Simulation summary

Cu₃SeI [No. 1] / r2SCAN+rVV10 / number of electrons in occupied 3d states per Cu atom: 9.8 / VBM-referenced center of mass of the occupied Cu 3d partial DOS: -2.90 eV / number of electrons in occupied 4p states per Se atom: 4.8 / VBM-referenced center of mass of the occupied Se 4p partial DOS: -4.50 eV / number of electrons in occupied 5p states per I atom: 5.4 / VBM-referenced center of mass of the occupied I 5p partial DOS: -3.73 eV
UO(P₂O₇) [No. 12] / r2SCAN+rVV10 / number of electrons in occupied 2p states per O atom: 4.7 / VBM-referenced center of mass of the occupied O 2p partial DOS: -3.16 eV
intermetallic BaPdAuIn [No. 160] / DFT-r2SCAN / number of electrons in occupied 5p states per Ba atom: 6.0 / centre of gravity of the occupied Ba 5p states with respect to the Fermi energy: -14.00 eV / number of electrons in occupied 4d states per Pd atom: 9.5 / centre of gravity of the occupied Pd 4d states with respect to the Fermi energy: -2.79 eV / number of electrons in occupied 5d states per Au atom: 9.7 / centre of gravity of the occupied Au 5d states with respect to the Fermi energy: -4.82 eV
ordered PtGe₀.₅Si₀.₅ [No. 11] / DFT-r2SCAN / number of electrons in occupied 3p states per Si atom: 2.7 / centre of gravity of the occupied Si 3p states with respect to the Fermi energy: -5.25 eV
YAgW₂O₈ (yttrium silver tungsten oxide) [No. 13] / DFT-r2SCAN / number of electrons in occupied 2p states per O atom: 4.8 / VBM-referenced center of mass of the occupied O 2p partial DOS: -3.83 eV
PbSe₂O₅ [No. 14] / DFT-r2SCAN / number of electrons in occupied 6s states per Pb atom: 1.9 / VBM-referenced center of mass of the occupied Pb 6s partial DOS: -5.29 eV / number of electrons in occupied 6p states per Pb atom: 0.9 / VBM-referenced center of mass of the occupied Pb 6p partial DOS: -3.28 eV / number of electrons in occupied 4p states per Se atom: 2.1 / VBM-referenced center of mass of the occupied Se 4p partial DOS: -4.93 eV
Ni2MnGa [I4/mmm] / DFT-r2SCAN / number of electrons in occupied 4p states per Ga atom: 2.8 / centre of gravity of the occupied Ga 4p states with respect to the Fermi energy: -4.08 eV
intermetallic BaPtIn [No. 12] / DFT-r2SCAN / number of electrons in occupied 5p states per Ba atom: 6.0 / centre of gravity of the occupied Ba 5p states with respect to the Fermi energy: -13.79 eV / number of electrons in occupied 5d states per Pt atom: 9.2 / centre of gravity of the occupied Pt 5d states with respect to the Fermi energy: -2.91 eV / number of electrons in occupied 5s states per In atom: 1.5 / centre of gravity of the occupied In 5s states with respect to the Fermi energy: -5.36 eV